Calculated properties

At the DFT-r2SCAN level, triclinic K2ZnSbS4H in P-1 shows an average energy of the polar longitudinal-optic modes of 27 meV. According to DFT-r2SCAN, tetragonal CdCuAgSiS4 in I-4 has an average energy of the polar longitudinal-optic modes of 31 meV. At the DFT-r2SCAN level, hexagonal Be3SrO4 in P-62c shows an average energy of the polar longitudinal-optic modes of 71 meV. At the DFT-r2SCAN level, orthorhombic Ti3CaO7 in Pnma shows an average energy of the polar longitudinal-optic modes of 76 meV.